Calculations on IrRuCu2Al4 in Cmm2 with mBEEF yield a volume of the conventional unit cell (Z = 2) of 208.9 Å³.
With MACE-MPA-0 (machine-learned potential), we obtain for Hf2ZrSe6 in Immm a volume of the conventional unit cell of 416.3 Å³ and a number of atoms in the cell of 18.
Calculations on Bi2GeSe5 in P21/c with r2SCAN+rVV10 yield a volume of the conventional unit cell (Z = 4) of 958.7 Å³.
Calculations on SrZrO3 in R3c with PBEsol yield a volume of the conventional unit cell (hexagonal axes, 30 atoms) of 413.6 Å³ and a volume per atom of 13.79 Å³.
With PET-OMAD-S (machine-learned potential), we obtain for Pd7Ge in Fm-3m a volume of the conventional unit cell of 463.6 Å³ and a number of atoms in the cell of 32.
Calculations on RuAuCu4 in Pmmm with r²SCAN yield a volume of the conventional unit cell (6 atoms) of 78.09 Å³.
With HSE06, we obtain for Li2Nb4O11 in C2/c a volume of the conventional unit cell (Z = 4) of 812.6 Å³.
Calculations on Cs2Cu2Br5 in C2/m with r2SCAN+rVV10 yield a volume of the conventional unit cell of 566.8 Å³ and a number of atoms in the cell of 18.
With r²SCAN, we obtain for CaNi4O6 in Cmcm a volume of the conventional unit cell (Z = 4) of 427.7 Å³ and a volume per atom of 9.720 Å³.
With r²SCAN, we obtain for Ti3Ni2Zn in P4/mmm a volume of the conventional unit cell of 83.94 Å³, a number of formula units Z of 1 and a volume per atom of 13.99 Å³.
With r²SCAN, we obtain for PbS in P63/mmc a volume of the conventional unit cell of 108.2 Å³ and a number of atoms in the cell of 4.
With r2SCAN+rVV10, we obtain for SbP6Cl3 in P31m a volume of the conventional unit cell (10 atoms) of 248.8 Å³.
With RPBE, we obtain for europium hexaboride (EuB6) in Pm-3m a volume of the conventional unit cell (Z = 1) of 73.43 Å³.
With CHGNet 0.3.0 (machine-learned potential), we obtain for Li in Fm-3m a volume of the conventional unit cell of 82.49 Å³, a number of atoms in the cell of 4 and a volume per atom of 20.62 Å³.
Calculations on LiZrPtIn in F-43m with MACE-MPA-0 (machine-learned potential) yield a volume of the conventional unit cell (Z = 4) of 279.1 Å³ and a volume per atom of 17.44 Å³.
With PET-OMAD-S (machine-learned potential), we obtain for NaAg3I4 in P-43m a volume of the conventional unit cell (8 atoms) of 287.2 Å³.